We ran r²SCAN on a self-trapped electron in BiScO3 [C2/c] and found that its EST is 0.20 eV, its energy level below the conduction band minimum is 1.79 eV and its lattice distortion energy is 1.59 eV.